DFT results

AuNp(PO4)2 (space group P-1) by r2SCAN+U => magnetic moment 2.00 μB/formula unit
orthorhombic Ni5Pd3 (space group No. 65) by r2SCAN (remark: another spin order may be lower) => magnetic moment 5.06 μB/formula unit
trigonal Bi5Sn3Tb (space group No. 156) by r2SCAN+rVV10 (remark: 4f moments left out) => magnetic moment 0.00 μB/formula unit
orthorhombic Al4FeMn3Y2C2 (space group No. 69) by LDA (remark: another spin order may be lower) => magnetic moment 1.96 μB/formula unit
Tl2Sc2PaS6 (space group C2/m) by r2SCAN+rVV10 => magnetic moment 1.00 μB/formula unit
RbNb3O4F2 (space group C2) by r2SCAN => magnetic moment 0.00 μB/formula unit
rhombohedral MoCrN2 (space group No. 166) by AM05 (remark: not the ground state) => magnetic moment 2.77 μB/formula unit
orthorhombic GaFe (space group No. 63) by WC (remark: not the ground state) => magnetic moment 1.90 μB/formula unit
cubic Al3GaSb4 (space group No. 215) by r2SCAN => magnetic moment 0.00 μB/formula unit
monoclinic CaSbO2I (space group No. 11) by r2SCAN+rVV10 => magnetic moment 0.00 μB/formula unit
Li2Ru2BAs2 (space group I4/mmm) by r2SCAN => magnetic moment 0.00 μB/formula unit
orthorhombic Rb2TeSe4 (space group No. 63) by r2SCAN+rVV10 => magnetic moment 0.00 μB/formula unit